DFT results

rhombohedral SrLaFe₂O₆ (R32) by r2SCAN+U -> ρλ figure of merit along the worst transport axis 44.0 ×10⁻¹⁶ Ω m², current spin polarization 100 %
orthorhombic BaCaBi₃(010) slab (Pnna) by r2SCAN+rVV10 (remark: perhaps lowered by a distortion) -> E_surf 0.56 J m-2
tetragonal Sc₂NiAg (P4/mmm) by r²SCAN -> ρλ figure of merit along the worst transport axis 8.52 ×10⁻¹⁶ Ω m²
trigonal SrZr₂N₃(011̄1) slab (P3̄m1) by GGA-PBEsol -> E_surf 1.43 J m-2
tetragonal LaZrAsO (P4/nmm) by r²SCAN -> PDOS(E_F) of lanthanum 5d orbitals per eV per atom of La 0.18, PDOS(E_F) of lanthanum 4f orbitals per eV per atom of La 0.053, PDOS(E_F) of zirconium 4d orbitals per eV per atom of Zr 1.38, PDOS(E_F) of arsenic 4s orbitals per eV per atom of As 0.007, PDOS(E_F) of arsenic 4p orbitals per eV per atom of As 0.27, PDOS(E_F) of oxygen 2p orbitals per eV per atom of O 0.046
monoclinic Na₂TiV₂O₆ (C2/m) by HSE -> largest absolute integrated magnetization in any V atomic sphere 1.51 μB
BaSn2 (P-3m1), (10-11) surface, ending in Sn over Ba by r²SCAN -> E_surf 0.55 J m-2
rhombohedral manganese phosphorus triselenide (MnPSe₃) (R3̄) by r2SCAN+rVV10 -> vib. free energy (50 K) 34 meV/atom, vib. free energy (100 K) 29 meV/atom, vib. free energy (200 K) 9 meV/atom, vib. free energy (298 K) -22 meV/atom, vib. free energy (600 K) -159 meV/atom, vib. free energy (1000 K) -399 meV/atom
Cs6BiSbTe6 (R3m) by r²SCAN -> average volume per atom 49.2 Å³ per atom
monoclinic RbLaGeSe₄ (P2₁) by HSE -> calculated band-gap energy 2.53 eV
amorphous Sc2O3, Ga on Sc's site, mean over sites by r²SCAN (remark: the same calculation in HSE06 failed its lab check; a learned potential made the glass) -> (+/0) level relative to the valence band maximum 0.13 eV, (0/-) level relative to the valence band maximum 4.17 eV, (-/2-) level relative to the valence band maximum 3.36 eV, (0/2-) level relative to the valence band maximum 3.77 eV
VGaAl (I4/mmm) by r²SCAN -> interband part of Im ε(ω) at a photon energy of 0.5 eV 41, interband part of Im ε(ω) at a photon energy of 0.75 eV 34, interband part of Im ε(ω) at a photon energy of 1 eV 30, interband part of Im ε(ω) at a photon energy of 1.25 eV 24, interband part of Im ε(ω) at a photon energy of 1.5 eV 19, interband part of Im ε(ω) at a photon energy of 2 eV 19
Ag (111)/ReB₂ (112̄0) (rhenium diboride structure) by r2SCAN+rVV10 -> ideal work of separation 2.77 J m-2, W_adh (upper limit 2 × metal surface energy) 2.48 J m-2, contact angle (CA) 0 degrees, interfacial separation 2.11 Å
rhombohedral La₂Rh₃Al (R3̄m) by PBEsol+DMFT -> largest long-lived d-shell local moment in the paramagnetic state 0.007 μB, largest instantaneous d-electron local moment 1.186 μB, quasiparticle mass enhancement factor m*/m_b 1.057
monoclinic KCr₅O₈ (C2/m) by r2SCAN+U -> electron effective mass along c 2.6 m₀, m_e* along b 4.5 m₀, effective electron mass along a* 22 m₀
tetragonal lead tetrafluoride (PbF₄) (I4/mmm), under biaxial strain of +1.5% in the (001) plane by r²SCAN -> calculated min. direct gap 2.627 eV
monoclinic BiCd₄O(BO₃)₃(201̄) slab (Cm) by band alignment in G0W0 (on r2SCAN's bands) (remark: from the mean of two faces 0.3 eV apart) -> G0W0 ionization potential of the most stable surface 6.83 eV, E_vac − E_CBM (G0W0, most stable face) 2.79 eV
TaVNbRu (P4mm) by GGA-PBEsol -> softest optical mode frequency at q = 0 (negative if unstable) 136.0 1/cm
cubic PtAsS (P2₁3) by r²SCAN -> arsenic electric field gradient (V_zz) 18.0 ×10²¹ V/m², η_Q(As) 0.00, As quadrupolar coupling magnitude 135 MHz, maximum arsenic nuclear quadrupole resonance (NQR) frequency 67.6 MHz, sulfur electric field gradient (V_zz) 4.65 ×10²¹ V/m², η_Q(S) 0.00
Ti4CuInC2 (P-6m2) by r²SCAN -> copper electric field gradient (V_zz) -4.48 ×10²¹ V/m², η_Q(Cu) 0.00, Cu quadrupolar coupling magnitude 23.8 MHz, maximum copper nuclear quadrupole resonance (NQR) frequency 11.9 MHz, indium electric field gradient (V_zz) -22.8 ×10²¹ V/m², η_Q(In) 0.00
MgO (Fm-3m), F on O's site next to N on O's site by HSE (remark: F_O–N_O(+4) may not be converged; shallow levels aren't counted) -> upper limit of the stable charge-state range 4 e
KN3 (R-3m) by HSE -> calculated band-gap energy 5.39 eV
Cu2IrGa (F-43m) by r²SCAN -> formation energy -0.16 eV atom⁻¹
TiCrFeAl (F-43m) by r²SCAN -> bulk modulus B_0 143 GPa
tetragonal CrNiN₂(110) slab (I4̄2d), film thickness 9.1 Å by r²SCAN (remark: doubtful) -> density of states N(E) averaged over approximately E_F ± 0.2 eV 0.267 states/eV per atom, largest atomic spin magnetic moment 1.488 μB
Sr3Cu2Ga7 (R-3m) by r²SCAN -> second-order elastic constant C11 107 GPa, second-order elastic constant C12 32.1 GPa, second-order elastic constant C13 36.4 GPa, second-order elastic constant C33 114 GPa, second-order elastic constant C44 44.0 GPa, second-order elastic constant C14 -5.2 GPa
monoclinic Li₄SnIrO₆ (C2) by r²SCAN -> energy above the ground-state hull 22 meV/atom, E_coh 4.60 eV atom⁻¹, ρ_calc 6.25 g cm⁻³, spin-orbit-corrected formation energy per atom -1.796 eV atom⁻¹
tetragonal Zr₂IrSi₂ (P4/mbm) by PBEsol+SOC -> intrinsic resistivity at 300 K 81.0 micro-ohm cm
cubic PtGeTe (P2₁3) by r²SCAN -> energy above the ground-state hull 29 meV/atom, E_coh 4.42 eV atom⁻¹, ρ_calc 10.52 g cm⁻³, spin-orbit-corrected formation energy per atom -0.459 eV atom⁻¹
CaMg14VO16 (Pmmm) by r2SCAN+U -> number of electrons in occupied 3d states per V atom 3.6, occupied V 3d band center relative to the valence band maximum -1.18 eV, number of electrons in occupied 2p states per O atom 5.5, occupied O 2p band center relative to the valence band maximum -5.08 eV
monoclinic LiSeO₃F (C2/m) by rVV10 -> bulk modulus B_0 18 GPa
CsKNa2C4 (Pmm2) by r²SCAN -> ρ_calc 2.510 g cm⁻³, nearest-neighbor distance averaged over all atoms 2.094 Å, lattice parameter along the a axis 4.463 Å, lattice parameter b 5.474 Å, unit cell dimension c 7.203 Å, mean bond length at the K site for 10-fold coordination 3.385 Å